According to r2SCAN with spin-orbit coupling, K4HgSb2 (R-3m) has a spin splitting at the conduction edge in r2SCAN of 0.000 meV, a spin splitting at the valence edge in r2SCAN of 0.000 meV, a linear coefficient of the conduction edge's spin splitting in r2SCAN of 0.00 eV Å, a linear coefficient of the valence edge's spin splitting in r2SCAN of 0.00 eV Å and a valley splitting of the valence edge in r2SCAN of 0.000 meV. According to r2SCAN with spin-orbit coupling, WMo2Te6 (R3m) has a spin splitting at the conduction edge in r2SCAN of 42 meV.